r²SCAN with spin–orbit coupling run on TiNi9Al2 [P4/mmm] finished: spin-only magnetisation = 0.14 T